Compound & Symmetry & Case & Functional & Remark & Result \\
\hline
zinc-blende InP & - & zinc substitutional on indium next to a beryllium substitutional on indium & DFT-r2SCAN & the host may rearrange around Be_In–Zn_In(0) & (0/-2) transition level above the valence band 0.09 eV \\
BaAgTeF & P4/nmm & dysprosium substitutional on silver & DD-RSH-CAM & 4f levels left out & (-1/-2) double acceptor level above the valence band 2.96 eV; (-1/-2) double acceptor level below the conduction band 0.14 eV \\
Sc$_{11}$Nb$_{3}$O$_{24}$ & P1 & vacancy on the oxygen sublattice, site 1a at 0.47 0.15 0.01 & DD-RSH-CAM & - & (+2/+1) double donor level above the valence band 4.55 eV; (+2/+1) double donor level below the conduction band 1.26 eV \\
Cu$_{2}$CdGeTeS$_{3}$ & Cm & indium substitutional on cadmium & r²SCAN with HSE06 band edges & - & (+1/0) donor level above the valence band 1.19 eV; (+1/0) donor level below the conduction band 0.01 eV \\
LuBiO$_{3}$ & Pnma & lead substitutional on bismuth & DFT-HSE06 & further charges may be stable & (+1/-1) transition level above the valence band 0.91 eV; (+1/-1) transition level below the conduction band 3.05 eV \\
WSb$_{2}$O$_{6}$ & P$\bar{1}$ & vacancy on the antimony sublattice, site 2i at 0.42 0.37 0.33 & r²SCAN with HSE06 band edges & - & (+1/-1) transition level above the valence band 0.96 eV; (+1/-1) transition level below the conduction band 1.48 eV; (-1/-3) transition level above the valence band 1.22 eV; (-1/-3) transition level below the conduction band 1.23 eV \\
Cu$_{2}$CdSnTe$_{4}$ & I$\bar{4}$2m & nitrogen substitutional on tellurium & DFT-HSE06 & - & (0/-1) acceptor level above the valence band 0.04 eV; (0/-1) acceptor level below the conduction band 0.67 eV \\
m-HfO$_{2}$ & - & magnesium substitutional on hafnium & DFT-r2SCAN & - & (0/-2) transition level above the valence band 0.48 eV \\
AgCuCdGeSe4 & I-4 & In on Cd's site & r²SCAN+rVV10 with HSE06 band edges & - & (+1/0) donor level above the valence band 0.81 eV; (+1/0) donor level below the conduction band 0.01 eV \\
2H-AlN & - & sulfur substitutional on nitrogen & PBE0 & - & (+1/0) donor level above the valence band 5.67 eV \\
cubic BAs & - & vacancy on the arsenic sublattice next to a silicon substitutional on arsenic & DFT-r2SCAN & Si_As–v_As(-1) can rearrange into a lower defect; Si_As–v_As(-2) can rearrange into a lower defect & (-1/-2) double acceptor level above the valence band 1.34 eV \\
TlLaGeSe4 & Pbca & N on Se's site, site 8c at 0.09 0.66 0.7 & DD-RSH-CAM & further charges may be stable & (+1/-1) transition level above the valence band 0.44 eV; (+1/-1) transition level below the conduction band 1.77 eV \\
3R-AgAlO$_{2}$ & - & silicon substitutional on aluminum & DFT-HSE06 & further charges may be stable & (+1/0) donor level above the valence band 2.73 eV; (+1/0) donor level below the conduction band 0.07 eV \\
InGaZnO$_{4}$ & P2/m & hydrogen in an interstitial position next to a vacancy on the zinc sublattice, an ordered alloy & PBE0 & the host may rearrange around v_Zn–H_i(+1) & (+1/-1) transition level above the valence band 1.23 eV \\
BaYAgTe$_{3}$ & Cmcm & potassium substitutional on barium & DFT-HSE06 & - & (0/-1) acceptor level above the valence band 0.02 eV; (0/-1) acceptor level below the conduction band 1.34 eV \\
SrTiN$_{2}$ & P4/nmm & lanthanum substitutional on strontium & DFT-HSE06 & further charges may be stable & (+1/0) donor level above the valence band 1.96 eV; (+1/0) donor level below the conduction band 0.00 eV \\
3R-WS2 & R3m & S vacancy, site 3a at 0 0 0.42 & DD-RSH-CAM & - & (0/-1) acceptor level above the valence band 1.12 eV; (0/-1) acceptor level below the conduction band 0.52 eV \\
alpha-quartz GeO$_{2}$ & P3$_{1}$21 & yttrium substitutional on germanium next to a fluorine substitutional on oxygen & PBE0 & - & (+1/0) donor level above the valence band 1.63 eV; (0/-2) transition level above the valence band 5.52 eV \\
BiMgVO$_{5}$ & P2$_{1}$/c & hydrogen in an interstitial position & DFT-HSE06 & - & (+1/0) donor level above the valence band 2.86 eV; (+1/0) donor level below the conduction band 1.53 eV \\
SbP5O14 & Pnma & Cl on O's site, site 8d at 0.01 0.63 0.16 & r²SCAN with HSE06 band edges & - & (+1/-1) transition level above the valence band 3.26 eV; (+1/-1) transition level below the conduction band 3.07 eV \\
MgCd$_{2}$S$_{3}$ & Imm2 & aluminum substitutional on magnesium & DFT-HSE06 & - & (+1/0) donor level above the valence band 2.73 eV; (+1/0) donor level below the conduction band 0.05 eV \\
KAuS$_{5}$ & Ibam & vacancy on the gold sublattice & DFT-HSE06 & From another starting structure this defect rearranged the whole cell, so a lower form exists, its energies are upper limits, and its levels may be wrong & (+1/0) donor level above the valence band 0.95 eV; (+1/0) donor level below the conduction band 1.66 eV; (0/-1) acceptor level above the valence band 1.07 eV; (0/-1) acceptor level below the conduction band 1.55 eV \\
MgZnTe$_{2}$ & I$\bar{4}$2d & zinc on the tellurium site & r²SCAN+rVV10 with HSE06 band edges & - & (-1/-2) double acceptor level above the valence band 2.51 eV; (-1/-2) double acceptor level below the conduction band 0.28 eV \\
AgMg$_{2}$InS$_{4}$ & I$\bar{4}$2m & nitrogen substitutional on sulfur & r²SCAN with HSE06 band edges & - & (0/-1) acceptor level above the valence band 1.10 eV; (0/-1) acceptor level below the conduction band 1.72 eV \\